| formula | space group | case | functional | remark | result |
|---|---|---|---|---|---|
| BaLaSmCuO5 | Cmmm | - | r2SCAN+U | - | bulk modulus 131 GPa |
| amorphous Sb37Ge24Se39 | - | - | r2SCAN+rVV10 | a learned potential made the glass; this method failed its lab check; its conductivities tend to be low | Allen-Feldman thermal conductivity (600 K) 0.159 W/(m K) |
| Sc-Ti-Nb compound ScTi<sub>2</sub>Nb | P4/mmm, No. 123 | - | DFT (r2SCAN) | - | electrons per atom (filled shells, Sc 3d) 1.8; band centre from the Fermi level (filled shells, Sc 3d) -0.92 eV; electrons per atom (filled shells, Ti 3d) 2.9; band centre from the Fermi level (filled shells, Ti 3d) -1.02 eV; electrons per atom (filled shells, Nb 4d) 4.6; band centre from the Fermi level (filled shells, Nb 4d) -1.46 eV |
| Sr-Ag-Al compound SrAg<sub>3</sub>Al<sub>3</sub> | P2<sub>1</sub>/m, No. 11 | - | DFT (r2SCAN) | - | reflectance (450 nm) 65 %; reflectance (550 nm) 64 %; reflectance (633 nm) 65 %; reflectance (650 nm) 65 % |
| CaLa<sub>3</sub>S<sub>4</sub> (calcium lanthanum sulfide) | Cmmm, No. 65 | - | DFT (r2SCAN) | - | wavelength (dip in reflectance) 390 nm; reflectance (dip in reflectance) 6 % |
| NaYbP2S6 | P-1 | - | BLYP | - | magnetic moment 0.1 μB/atom |
| CuNb2S4 | P3m1 | - | r2SCAN+rVV10 | - | interband ε2 (0.5 eV) 1.2; interband ε2 (0.75 eV) 2.3; interband ε2 (1 eV) 6.1; interband ε2 (1.25 eV) 1.7; interband ε2 (1.5 eV) 0.72; interband ε2 (2 eV) 7.2 |
| Y-Co-Zn compound Y<sub>8</sub>CoZn<sub>2</sub> | C2/m, No. 12 | - | DFT (r2SCAN) | - | log moment slope with log volume 0.59; hydrostatic bulk modulus 50.5 GPa |
| Fe-Al compound FeAl<sub>2</sub> | Pnma, No. 62 | - | DFT (r2SCAN) | - | shear modulus 78.2 GPa; Young's modulus 191 GPa; Poisson ratio 0.22; density 4.60 g/cm³; hydrostatic bulk modulus 114 GPa; universal anisotropy index 0.60 |
| Pd<sub>4</sub>Ag<sub>3</sub>Te (palladium silver telluride) | I4/mmm, No. 139 | - | DFT (r2SCAN) | - | nearest neighbours (Pd–Ag) 2.78 Å; nearest neighbours (Pd–Te) 2.78 Å |
| Sr<sub>4</sub>RhTaO<sub>8</sub> (strontium rhodium tantalum oxide) | Cmmm, No. 65 | holes | r2SCAN + SOC | - | highest power factor over relaxation time (300 K) 10 ×10¹⁰ W/(m K² s); highest power factor over relaxation time (600 K) 15 ×10¹⁰ W/(m K² s); highest power factor over relaxation time (900 K) 16 ×10¹⁰ W/(m K² s) |
| Ti4Mn | I4/m | - | DFT (r2SCAN) | - | field gradient Vzz (Ti) 1.22 ×10²¹ V/m²; field gradient's asymmetry (Ti) 0.49; quadrupole coupling size (Ti) 7.30 MHz; highest NQR line (Ti) 1.53 MHz; field gradient Vzz (Mn) -0.91 ×10²¹ V/m²; field gradient's asymmetry (Mn) 0.00 |